With r²SCAN, we obtain for rhombohedral CsORb (R3m) a total spin moment per formula unit of 0.00 μB.